Computed values

According to r²SCAN+rVV10, CuGa2Te4 [I-42m] has a 11 component of the elastic stiffness tensor in Voigt notation of 55.0 GPa, a 12 component of the elastic stiffness tensor in Voigt notation of 35.7 GPa, a 13 component of the elastic stiffness tensor in Voigt notation of 29.1 GPa, a 33 component of the elastic stiffness tensor in Voigt notation of 53.6 GPa, a 44 component of the elastic stiffness tensor in Voigt notation of 24.2 GPa and a 66 component of the elastic stiffness tensor in Voigt notation of 19.1 GPa. At the DFT (r2SCAN) level, Nb6MoIr [Amm2] shows a 11 component of the elastic stiffness tensor in Voigt notation of 313 GPa, a 12 component of the elastic stiffness tensor in Voigt notation of 140 GPa, a 13 component of the elastic stiffness tensor in Voigt notation of 193 GPa, a 22 component of the elastic stiffness tensor in Voigt notation of 362 GPa, a 23 component of the elastic stiffness tensor in Voigt notation of 135 GPa and a 33 component of the elastic stiffness tensor in Voigt notation of 320 GPa. According to DFT (r2SCAN), Ga5Sn [Cmmm] has a 44 component of the elastic stiffness tensor in Voigt notation of 20.9 GPa, a 55 component of the elastic stiffness tensor in Voigt notation of 2.6 GPa and a 66 component of the elastic stiffness tensor in Voigt notation of -0.4 GPa. At the r²SCAN+rVV10 level, La4GeSbTe2 [P2/m] shows a 11 component of the elastic stiffness tensor in Voigt notation of 102 GPa, a 12 component of the elastic stiffness tensor in Voigt notation of 31.0 GPa, a 13 component of the elastic stiffness tensor in Voigt notation of 44.2 GPa, a 22 component of the elastic stiffness tensor in Voigt notation of 103 GPa, a 23 component of the elastic stiffness tensor in Voigt notation of 44.3 GPa and a 33 component of the elastic stiffness tensor in Voigt notation of 85.0 GPa. At the DFT (r2SCAN) level, Ti2MnCoRh2Al2 [P-4m2] shows a 11 component of the elastic stiffness tensor in Voigt notation of 288 GPa, a 12 component of the elastic stiffness tensor in Voigt notation of 58.8 GPa, a 13 component of the elastic stiffness tensor in Voigt notation of 119 GPa, a 33 component of the elastic stiffness tensor in Voigt notation of 173 GPa, a 44 component of the elastic stiffness tensor in Voigt notation of 116 GPa and a 66 component of the elastic stiffness tensor in Voigt notation of 54.8 GPa. According to DFT (r2SCAN), Tb2Ni12P7 [P-6] has a 11 component of the elastic stiffness tensor in Voigt notation of 307 GPa, a 12 component of the elastic stiffness tensor in Voigt notation of 143 GPa, a 13 component of the elastic stiffness tensor in Voigt notation of 125 GPa, a 33 component of the elastic stiffness tensor in Voigt notation of 279 GPa and a 44 component of the elastic stiffness tensor in Voigt notation of 74.8 GPa. According to DFT (r2SCAN), Na2Pd3O4 [Immm] has a 11 component of the elastic stiffness tensor in Voigt notation of 264 GPa, a 12 component of the elastic stiffness tensor in Voigt notation of 115 GPa, a 13 component of the elastic stiffness tensor in Voigt notation of 52.0 GPa, a 22 component of the elastic stiffness tensor in Voigt notation of 270 GPa, a 23 component of the elastic stiffness tensor in Voigt notation of 45.5 GPa and a 33 component of the elastic stiffness tensor in Voigt notation of 124 GPa. At the DFT (r2SCAN) level, HfCoAl2 [Cmcm] shows a 44 component of the elastic stiffness tensor in Voigt notation of 99.1 GPa, a 55 component of the elastic stiffness tensor in Voigt notation of 141 GPa and a 66 component of the elastic stiffness tensor in Voigt notation of 72.2 GPa. According to r²SCAN+rVV10, Y6CuBi2 [P-62m] has a 11 component of the elastic stiffness tensor in Voigt notation of 108 GPa, a 12 component of the elastic stiffness tensor in Voigt notation of 37.7 GPa, a 13 component of the elastic stiffness tensor in Voigt notation of 43.3 GPa, a 33 component of the elastic stiffness tensor in Voigt notation of 82.8 GPa and a 44 component of the elastic stiffness tensor in Voigt notation of 44.1 GPa. At the DFT (r2SCAN) level, Zr3As2 [Pnma] shows a 11 component of the elastic stiffness tensor in Voigt notation of 228 GPa, a 12 component of the elastic stiffness tensor in Voigt notation of 101 GPa, a 13 component of the elastic stiffness tensor in Voigt notation of 75.3 GPa, a 22 component of the elastic stiffness tensor in Voigt notation of 181 GPa, a 23 component of the elastic stiffness tensor in Voigt notation of 111 GPa and a 33 component of the elastic stiffness tensor in Voigt notation of 213 GPa. According to DFT (r2SCAN), Ca3Au2In4 [C2/m] has a 11 component of the elastic stiffness tensor in Voigt notation of 81.2 GPa, a 12 component of the elastic stiffness tensor in Voigt notation of 49.0 GPa, a 13 component of the elastic stiffness tensor in Voigt notation of 28.1 GPa, a 22 component of the elastic stiffness tensor in Voigt notation of 102 GPa, a 23 component of the elastic stiffness tensor in Voigt notation of 44.8 GPa and a 33 component of the elastic stiffness tensor in Voigt notation of 75.5 GPa. At the DFT (r2SCAN) level, VW4Ir5 [P4/mmm] shows a 11 component of the elastic stiffness tensor in Voigt notation of 707 GPa, a 12 component of the elastic stiffness tensor in Voigt notation of 99.2 GPa, a 13 component of the elastic stiffness tensor in Voigt notation of 223 GPa, a 33 component of the elastic stiffness tensor in Voigt notation of 586 GPa, a 44 component of the elastic stiffness tensor in Voigt notation of 225 GPa and a 66 component of the elastic stiffness tensor in Voigt notation of 102 GPa. According to DFT (r2SCAN), Cu3ZnW4O16 [P1] has a 24 component of the elastic stiffness tensor in Voigt notation of -14.5 GPa, a 25 component of the elastic stiffness tensor in Voigt notation of -24.2 GPa, a 26 component of the elastic stiffness tensor in Voigt notation of -44.5 GPa, a 34 component of the elastic stiffness tensor in Voigt notation of -26.5 GPa, a 35 component of the elastic stiffness tensor in Voigt notation of -39.2 GPa and a 36 component of the elastic stiffness tensor in Voigt notation of -15.5 GPa. According to DFT (r2SCAN), Sc8NiZn2 [C2/m] has a 46 component of the elastic stiffness tensor in Voigt notation of 2.5 GPa. At the r²SCAN+U level, hexagonal LuFeO3 [P63cm] shows a 11 component of the elastic stiffness tensor in Voigt notation of 256 GPa, a 12 component of the elastic stiffness tensor in Voigt notation of 125 GPa, a 13 component of the elastic stiffness tensor in Voigt notation of 135 GPa, a 33 component of the elastic stiffness tensor in Voigt notation of 317 GPa and a 44 component of the elastic stiffness tensor in Voigt notation of 99.0 GPa. According to DFT (r2SCAN), TbCr6Ge6 [Amm2] has a 11 component of the elastic stiffness tensor in Voigt notation of 262 GPa, a 12 component of the elastic stiffness tensor in Voigt notation of 47.1 GPa, a 13 component of the elastic stiffness tensor in Voigt notation of 52.9 GPa, a 22 component of the elastic stiffness tensor in Voigt notation of 150 GPa, a 23 component of the elastic stiffness tensor in Voigt notation of 12.0 GPa and a 33 component of the elastic stiffness tensor in Voigt notation of 153 GPa.